DFT results

## Sr<sub>2</sub>SiO<sub>4</sub> in P2<sub>1</sub>/m, #11
rigid-ion Morse (force field) results
volume of the conventional unit cell: 219.7 Å³
number of formula units Z: 2

## YInCu in I4mm, #107
r2SCAN results
unit cell volume: 126.1 Å³
number of formula units Z: 2

## ZrTe in P4/nmm, #129
r2SCAN results
volume of the conventional unit cell (4 atoms): 105.4 Å³

## AuCuSn2 in R3
PBE results
unit-cell volume (hexagonal axes): 779.1 Å³
number of formula units Z: 9

## FeB-type YNi
PBEsol results
cell volume V: 154.5 Å³
number of formula units Z: 4

## Ni<sub>13</sub>Ir<sub>3</sub> in Amm2, #38
r2SCAN results
unit cell volume: 364.5 Å³
number of atoms in the cell: 32

## Cs<sub>2</sub>AgSb in Cmcm, #63
Hartree-Fock results
unit cell volume (Z = 4): 817.9 Å³

## InGa3As2Sb2 in Pm
PET-OMAD-S (machine-learned potential) results
volume of the conventional unit cell: 215.2 Å³
number of atoms in the cell: 8
volume per atom: 26.90 Å³

## MgVSiO<sub>4</sub> in Cmcm, #63
r2SCAN results
volume of the conventional unit cell (Z = 4): 299.3 Å³

## LiBGeS<sub>4</sub> in I-4, #82
PET-OMat-S+D3(BJ) (machine-learned potential) results
unit-cell volume (Z = 2): 259.1 Å³

## AgAlSnTe<sub>4</sub> in I-4, #82
PBEsol results
conventional cell volume: 449.6 Å³
number of atoms in the cell: 14
volume per atom: 32.12 Å³

## GeBi<sub>2</sub>Se<sub>2</sub>Te<sub>2</sub> in Imm2, #44
WC results
unit cell volume (Z = 2): 430.6 Å³

## Ba2CaIrO6 in Fm-3m
HSE06 results
conventional cell volume: 582.4 Å³
number of formula units Z: 4
volume per atom: 14.56 Å³

## In<sub>3</sub>AlP<sub>2</sub>Sb<sub>2</sub> in Pm, #6
PBEsol results
cell volume (8 atoms): 227.1 Å³

## BNbO4 in I41/amd
SevenNet-l3i5 (machine-learned potential) results
unit cell volume (Z = 4): 221.5 Å³
volume per atom: 9.227 Å³

## BePb<sub>3</sub>Te<sub>3</sub>S in R3m, #160
r2SCAN results
cell volume (hexagonal axes): 824.1 Å³
number of atoms in the cell: 24

## CsSbS<sub>2</sub> in P2<sub>1</sub>/c, #14
BLYP results
remark: it relaxed far from the starting structure
unit cell volume (Z = 4): 1121 Å³

## Li3CaHg2 in P6/mmm
PBEsol results
cell volume V (6 atoms): 124.4 Å³

## InGaPAs in P3m1, #156
BEEF-vdW results
unit cell volume: 306.3 Å³
number of atoms in the cell: 12

## AmCu2 in P6/mmm
r2SCAN results
unit cell volume: 57.87 Å³
number of formula units Z: 1

## CaPbS<sub>2</sub> in R-3m, #166
PBEsol results
volume of the conventional unit cell (hexagonal axes, 12 atoms): 290.0 Å³

## MgS in R3m, #160
SevenNet-l3i5 (machine-learned potential) results
unit-cell volume (hexagonal axes): 555.3 Å³
number of atoms in the cell: 24

## NiCuSn<sub>2</sub> in P3m1, #156
MACE-MPA-0 (machine-learned potential) results
unit cell volume: 221.2 Å³
number of atoms in the cell: 12

## LiHfPtIn in F-43m, #216
LAK results
volume of the unit cell (16 atoms): 279.7 Å³
volume per atom: 17.48 Å³

## InClBr2 in P1
PET-MAD-S 1.6+D3(BJ) (machine-learned potential) results
cell volume: 237.9 Å³
number of atoms in the cell: 8

## FeAl in Pnma, #62
SevenNet-0 (machine-learned potential) results
cell volume (Z = 4): 99.15 Å³

## NbMoO5Cl in P21
r2SCAN+rVV10 results
unit cell volume: 258.2 Å³
number of atoms in the cell: 16
volume per atom: 16.14 Å³

## Mn<sub>8</sub>Al<sub>9</sub>Si<sub>7</sub> in P4mm, #99
r2SCAN results
cell volume V: 289.0 Å³
number of formula units Z: 1
volume per atom: 12.04 Å³

## SrCa<sub>3</sub>Hg<sub>2</sub>Ge<sub>2</sub> in P-4m2, #115
MS-B86bl results
cell volume: 217.3 Å³
number of formula units Z: 1

## Ta<sub>2</sub>Ru in I4/mmm, #139
PBEsol results
unit cell volume (6 atoms): 97.24 Å³

## PtNi<sub>3</sub>GeSi<sub>3</sub> in Pm, #6
PET-MAD-S 1.6 (machine-learned potential) results
conventional cell volume: 104.8 Å³
number of atoms in the cell: 8
volume per atom: 13.10 Å³

## CdGa<sub>32</sub>Al<sub>3</sub>N<sub>36</sub> in P3m1, #156
r2SCAN results
cell volume: 820.8 Å³
number of formula units Z: 1